First-principles data

tetragonal LaNi2Si3 in I4/mmm / DFT-r2SCAN / convex hull distance ΔE_hull: 100 meV per atom / crystal binding energy relative to isolated atoms: 5.16 eV per atom / D(EF): 0.51 per eV per atom / Sommerfeld constant without mass enhancement: 7.20 mJ/(mol K²) / density ρ: 5.77 g/cm³
rhombohedral CeNdOsI in R3m / r2SCAN+rVV10 / convex hull distance ΔE_hull: 57 meV per atom / D(EF): 0.67 per eV per atom / Sommerfeld constant without mass enhancement: 6.32 mJ/(mol K²) / density ρ: 8.60 g/cm³ / net moment μ_net not counting the neodymium 4f electrons: 0.24 μB per formula unit
orthorhombic ScFeB4 in Pbam / DFT-r2SCAN / convex hull distance ΔE_hull: 0.0 meV per atom / crystal binding energy relative to isolated atoms: 6.21 eV per atom / D(EF): 0.25 per eV per atom / Sommerfeld constant without mass enhancement: 3.48 mJ/(mol K²) / density ρ: 4.66 g/cm³
tetragonal FePdPt2 in P4/mmm / DFT-r2SCAN / convex hull distance ΔE_hull: 0.0 meV per atom / crystal binding energy relative to isolated atoms: 5.29 eV per atom / D(EF): 0.65 per eV per atom / Sommerfeld constant without mass enhancement: 6.08 mJ/(mol K²) / density ρ: 15.79 g/cm³ / formation enthalpy with spin-orbit coupling: -0.244 eV per atom
AgZn4Ga4 in I4/mmm / DFT-r2SCAN / convex hull distance ΔE_hull: 117 meV per atom / crystal binding energy relative to isolated atoms: 2.14 eV per atom / D(EF): 0.29 per eV per atom / Sommerfeld constant without mass enhancement: 6.12 mJ/(mol K²) / density ρ: 7.46 g/cm³
Au6ZnAl2 in Fmmm / DFT-r2SCAN / convex hull distance ΔE_hull: 27 meV per atom / crystal binding energy relative to isolated atoms: 3.49 eV per atom / D(EF): 0.24 per eV per atom / Sommerfeld constant without mass enhancement: 5.22 mJ/(mol K²) / density ρ: 14.62 g/cm³ / formation enthalpy with spin-orbit coupling: -0.257 eV per atom
orthorhombic Bi2CuSnS5 in Cmc21 / DFT-r2SCAN / convex hull distance ΔE_hull: 69 meV per atom / crystal binding energy relative to isolated atoms: 3.31 eV per atom / D(EF): 0.34 per eV per atom / Sommerfeld constant without mass enhancement: 7.11 mJ/(mol K²) / density ρ: 6.08 g/cm³ / formation enthalpy with spin-orbit coupling: -0.308 eV per atom
Tl2CuS6 in C2/c / r2SCAN+rVV10 / convex hull distance ΔE_hull: 109 meV per atom / crystal binding energy relative to isolated atoms: 3.15 eV per atom / D(EF): 0.32 per eV per atom / Sommerfeld constant without mass enhancement: 6.66 mJ/(mol K²) / density ρ: 4.16 g/cm³ / formation enthalpy with spin-orbit coupling: -0.082 eV per atom
monoclinic Pd8InSb2 in C2/m / DFT-r2SCAN / convex hull distance ΔE_hull: 43 meV per atom / crystal binding energy relative to isolated atoms: 4.10 eV per atom / D(EF): 0.37 per eV per atom / Sommerfeld constant without mass enhancement: 9.5 mJ/(mol K²) / density ρ: 10.91 g/cm³ / formation enthalpy with spin-orbit coupling: -0.432 eV per atom
rhombohedral ZrNbZn17 in R3m / DFT-r2SCAN / convex hull distance ΔE_hull: 52 meV per atom / crystal binding energy relative to isolated atoms: 2.05 eV per atom / D(EF): 0.28 per eV per atom / Sommerfeld constant without mass enhancement: 12.7 mJ/(mol K²) / density ρ: 7.82 g/cm³
cubic Ni4PdIn in F-43m / DFT-r2SCAN / convex hull distance ΔE_hull: 128 meV per atom / crystal binding energy relative to isolated atoms: 4.25 eV per atom / D(EF): 0.74 per eV per atom / Sommerfeld constant without mass enhancement: 10.44 mJ/(mol K²) / density ρ: 9.96 g/cm³
hexagonal NbCoGa in P-62m / DFT-r2SCAN / convex hull distance ΔE_hull: 56 meV per atom / crystal binding energy relative to isolated atoms: 4.98 eV per atom / D(EF): 0.06 per eV per atom / Sommerfeld constant without mass enhancement: 0.42 mJ/(mol K²) / density ρ: 8.69 g/cm³